First-principles data

The (210) surface of NdFe4B4 (space group P42/n) was studied in r2SCAN, where its surface energy per unit area equals 2.17 J m⁻².

Within r2SCAN, Nb<sub>2</sub>Ga<sub>10</sub>Ca<sub>9</sub>Si<sub>6</sub>O<sub>42</sub> (space group P1) is found to have a depth of the other spin channel's band edge below the valence band maximum of 0.01 eV and an opposite-spin CBM relative to the overall CBM of 3.34 eV.

The (121) surface of La3YSc4O12 (space group Pm) was studied in r2SCAN, where its surface energy per unit area equals 1.30 J m⁻².

Within r2SCAN, the Co-Rh-Ir compound CoRhIr<sub>6</sub> (space group P4/mmm) (remark: metallic, and in good metals electrons carry most of the heat) is found to have a bulk modulus divided by modulus of rigidity of 1.64, a speed of sound (longitudinal) of 5.56 km s⁻¹, a v<sub>t</sub> of 3.23 km s⁻¹, a mean acoustic wave velocity of 3.58 km s⁻¹, a Debye temp. of 444 K and a theoretical minimum κ<sub>L</sub> of 1.2 W/mK.

Within r2SCAN, hafnium cobalt ruthenium boride (Hf<sub>2</sub>CoRu<sub>5</sub>B<sub>2</sub>) (space group P4/mbm) is found to have a Hf magnetic moment of -0.04 μ_B and a Co magnetic moment of 2.24 μ_B.

The (010) surface of ZnBeSe2 (space group Pmc21) (ending in Se over Be) was studied in r2SCAN, where its surface energy per unit area equals 0.42 J m⁻².

Within EAM (force field), the Ti-Ni-Pt compound TiNi<sub>2</sub>Pt<sub>2</sub> (space group P2/c) (SL with (m, n) = (2, 2)) is found to have a Voigt–Reuss–Hill shear modulus of 51.07 GPa, a Hill Young's modulus E<sub>H</sub> of 140.6 GPa, a ν<sub>H</sub> of 0.376, a speed of sound (longitudinal, polycrystalline) of 4.355 km s⁻¹, a transverse acoustic velocity v<sub>T</sub> in polycrystalline form of 1.940 km s⁻¹ and a Θ<sub>D</sub> (elastic) of 273.1 K.

Within HSE06, Y<sub>4</sub>Se<sub>7</sub>S (space group P1) is found to have an ε<sub>∞</sub> of 12.4, an optical index n of 3.52, a birefringence of 1.242, a sub-gap reflectivity R of 0.310 and an electronic polarizability α<sub>e</sub> of 51.8 Å³ per formula unit.

Within r2SCAN, BaTaF₇ (space group #11) is found to have a barium phonon band centre of 100 cm⁻¹, a tantalum phonon band centre of 197 cm⁻¹ and a fluorine phonon band centre of 314 cm⁻¹.

magnesium aluminum telluride (MgAl<sub>2</sub>Te<sub>4</sub>) (space group P-42m) was studied in r2SCAN+rVV10, where its hole effective mass in the ab plane equals 0.66 m_e and its hole effective mass along the c axis equals 3.3 m_e.

Ag<sub>2</sub>GeTe<sub>2</sub>S (space group Cmc2<sub>1</sub>) was studied in PBEsol, where its compression modulus equals 51 GPa.

Within r2SCAN shifted to the HSE06 gap with spin–orbit coupling, francium lithium scandium fluoride (Fr<sub>2</sub>LiScF<sub>6</sub>) (space group Fm-3m) is found to have a refractive index extrapolated to infinite wavelength of 1.57, an ε<sub>∞</sub> of 2.46, a real part of the complex refractive index at 589 nm of 1.58, a constringence of 81, a direct absorption edge (α = 1 μm⁻¹) of 8.34 eV and a calculated absorption onset relative to the band gap of 0.08 eV.

Within r2SCAN, gold phosphide (AuP) (space group Imma) is found to have a bulk modulus divided by modulus of rigidity of 2.09, a speed of sound (longitudinal) of 3.11 km s⁻¹, a v<sub>t</sub> of 1.68 km s⁻¹, a mean acoustic wave velocity of 1.87 km s⁻¹, a Debye temp. of 197 K and a theoretical minimum κ<sub>L</sub> of 0.45 W/mK.

BiTlNa<sub>2</sub>IBr<sub>5</sub> (space group P1) was studied in r2SCAN+D4, where its harmonic average of the effective mass of holes over crystal directions equals 0.971 m_e.

MgZn3S4 (space group P-43m) was studied in LDA (remark: without LO-TO splitting), where its highest Γ-point phonon frequency equals 374 cm⁻¹.

lithium niobium chloride (LiNb<sub>6</sub>Cl<sub>19</sub>) (space group Pmma) was studied in r2SCAN+rVV10 with HSE06 band edges (remark: only lower bounds), where its n-type pinning energy below the conduction band minimum equals -0.18 eV.

Within r2SCAN+rVV10, sodium thallium silver chloride (Na<sub>2</sub>TlAg<sub>3</sub>Cl<sub>6</sub>) (space group C2/m) is found to have a mean Na Bader volume of 9.4 Å^3, a mean Tl Bader volume of 27.7 Å^3, a mean Ag Bader volume of 19.7 Å^3 and a mean Cl Bader volume of 28.2 Å^3.

beta-CuCNS (space group P6<sub>3</sub>mc) (sheared by +1.12% between the [0001] and [11-20] axes) was studied in r2SCAN, where its harmonic average of the effective mass of holes over crystal directions equals 0.790 m_e, its E<sub>strain</sub> equals 0.046 meV atom⁻¹ and its shear stress equals 0.092 GPa.

The Br<sub>Se</sub> defect (site 5 of 7) in ordered Hf<sub>0.75</sub>Zr<sub>0.25</sub>Se<sub>1.75</sub>Te<sub>0.25</sub> (space group P3m1) (1/21 substitution) was studied in rev-vdW-DF2, where its average DOS within approximately ±0.4 eV of the Fermi level equals 0.264 states/eV per atom.

The (001) facet of calcium manganese germanide (CaMn<sub>4</sub>Ge<sub>6</sub>) (space group I-42m) (thickness t = 4.4 Å) was studied in PBEsol+DMFT, where its long-time d-shell moment in the paramagnet (maximum over sites) equals 2.670 μ_B and its maximum instantaneous local moment of a d shell equals 3.065 μ_B.

Within HSEsol, RbLi₃TiS₄ (space group #11) is found to have an E<sub>f</sub> of -1.48 eV per atom.

ordered AlP<sub>0.2</sub>As<sub>0.6</sub>Sb<sub>0.2</sub> (space group C2) (C2-ordered, unlike-pair fraction 50%) was studied in MACE-MPA-0 (machine-learned potential), where its cell volume per atom equals 23.8 Å^3/atom.

CaSb3 (space group P-1) was studied in r2SCAN+rVV10, where its imaginary part of the interband dielectric function at 3 eV equals 19 and its imaginary part of the interband dielectric function at 5 eV equals 7.5.

TiS (titanium monosulphide) (space group P-6m2) was studied in r2SCAN+rVV10, where its luminous transmittance in daylight (10 nm film) equals 25 %, its plasmonic figure of merit −ε′/ε″ at 1550 nm equals 0.00, its reflectance R at λ = 1550 nm equals 51 % and its reflectance difference between polarizations at 1550 nm equals 4 points.

The Zr<sub>La</sub> defect in LaCuOSe (lanthanum copper oxyselenide) (space group P4/nmm) was studied in r2SCAN with HSE06 band edges (remark: further charges may be stable), where its (1+/0) CTL above the VBM equals 1.83 eV and its (1+/0) CTL below the CBM equals 0.89 eV.

CdCN<sub>3</sub>H<sub>6</sub>Br<sub>3</sub> (guanidinium tribromocadmate) (space group C2/c) was studied in r2SCAN+rVV10, where its cell volume per atom equals 14.9 Å^3/atom.

ordered Hf<sub>0.75</sub>Zr<sub>0.25</sub>C (space group Pm-3m) was studied in PET-OMAD-S (machine-learned potential), where its transverse acoustic velocity v<sub>T</sub> in polycrystalline form equals 3.674 km s⁻¹ and its Θ<sub>D</sub> (elastic) equals 523.4 K.

Within r2SCAN, the VSi<sub>4</sub>C<sub>5</sub> (211) surface (space group I-4) is found to have a surface energy per unit area of 2.59 J m⁻².

Within r2SCAN+rVV10, Ta<sub>6</sub>CN<sub>2</sub> (space group P-31m) is found to have an E<sub>f</sub> of -0.90 eV per atom.

Within PET-MAD-S 1.6 (machine-learned potential), Ga<sub>5</sub>N<sub>2</sub>Sb<sub>3</sub> (space group R3m) (remark: without LO-TO splitting) is found to have a highest Γ-point phonon frequency of 631 cm⁻¹.

HfSrP<sub>2</sub>O<sub>8</sub> (space group P-3) was studied in SevenNet-l3i5 (machine-learned potential), where its frequency of the lowest Γ-point optical mode (negative values denote imaginary frequencies) equals -47.56 cm⁻¹.

Within r2SCAN, Lu4Ir2AgAuC2 (space group I4/mmm) (+3.38% shear strain between [100] and [001]) is found to have a frequency of the lowest Γ-point optical mode (negative values denote imaginary frequencies) of -29.35 cm⁻¹.